Task: estimate the GGA-PBEsol result for YMnAl2 [Cmcm].
Answer: cell volume 292.3 Å³ and number of formula units Z 4

Task: estimate the GGA-PBEsol result for NaTl3 [Pm-3m, no. 221].
Answer: cell volume 108.3 Å³ and number of formula units Z 1

Q: What does GGA-PBEsol give for Ca4Co2NiPtN4 [Fmmm, no. 69]?
A: The cell volume (48 atoms) is 707.7 Å³.

Q: What does SCAN give for LaScF6 [P2/m]?
A: The cell volume (8 atoms) is 117.7 Å³.